Simulation summary

## Pt4Ge(231) surface [I4/m]
r2SCAN results
remark: perhaps lowered by a distortion
surface energy: 1.14 J/m2

## CaBe2(NH3)2F6(01-11) surface [P-3]
r2SCAN+rVV10 results
surface energy: 0.43 J/m2